| Formula | Symmetry | Functional | Remark | Result | observed |
|---|---|---|---|---|---|
| BaOsSi | P4/nmm | optB86b-vdW | - | mass per unit volume 7.87 g cm⁻³; formation energy with respect to competing phases 16 meV/atom; density of states at the Fermi level 0.57 per eV per atom | - |
| SrCa3Al3Si5 | Pmm2 | r²SCAN | - | mass per unit volume 2.68 g cm⁻³; formation energy with respect to competing phases 50 meV/atom; atomisation energy per atom 3.93 eV per atom; density of states at the Fermi level 0.35 per eV per atom | - |
| actinium antimonide (AcSb) | Fm-3m, #225 | r²SCAN+rVV10 | - | mass per unit volume 7.46 g cm⁻³; formation energy with respect to competing phases -331 meV/atom; atomisation energy per atom 4.82 eV per atom | - |
| Ni–Mo–W amorphous alloy (50 at.% Ni, 32 at.% Mo and 18 at.% W) | - | r²SCAN | a learned potential made the glass; some cells are partly ordered | dens. 11.7 g cm⁻³ | - |
| titanium tungsten oxide (TiW2O6) | P2_1/c, #14 | r²SCAN+U | - | mass per unit volume 8.38 g cm⁻³; formation energy with respect to competing phases 11 meV/atom | - |
| In3ClF2 | P213 | r²SCAN+rVV10 | - | mass per unit volume 5.00 g cm⁻³; atomisation energy per atom 3.34 eV per atom | - |
| niobium silicide (NbSi) | Cmcm, #63 | r²SCAN | - | mass per unit volume 6.55 g cm⁻³; formation energy with respect to competing phases 41 meV/atom; atomisation energy per atom 6.16 eV per atom; density of states at the Fermi level 0.51 per eV per atom | - |
| Li2ReI6 | P-31m | r²SCAN+rVV10 | not the ground state | mass per unit volume 5.397 g cm⁻³; average nearest-neighbor distance ⟨d_NN⟩ 2.782 angstrom; cell length a 7.095 angstrom; lattice parameter c 6.787 angstrom; mean I-site bond distance (CN = 3) 2.861 angstrom | - |
| Zr32BC24N7 | Pmmm, #47 | r²SCAN | - | mass per unit volume 6.68 g cm⁻³; formation energy with respect to competing phases 13 meV/atom; atomisation energy per atom 7.56 eV per atom; density of states at the Fermi level 0.18 per eV per atom | - |
| nickel tantalum oxide (NiTaO4) | I-4m2, #119 | r²SCAN | doubtful: a missing or small moment may come from starting with too little spin, or none | mass per unit volume 7.352 g cm⁻³; average nearest-neighbor distance ⟨d_NN⟩ 1.932 angstrom; cell length a 3.891 angstrom; lattice parameter c 9.061 angstrom; mean Ni-site bond distance (CN = 6) 1.944 angstrom | - |
| Fe3O2(BO3) | Pbam | r²SCAN+U | - | mass per unit volume 4.76 g cm⁻³; formation energy with respect to competing phases -23 meV/atom | density 4.7 g/cm³ (paigeite) |
| radium titanium tantalum oxide (Ra3TiTa4O15) | Pc, #7 | r²SCAN | - | mass per unit volume 8.68 g cm⁻³; formation energy with respect to competing phases 8 meV/atom; atomisation energy per atom 6.88 eV per atom | - |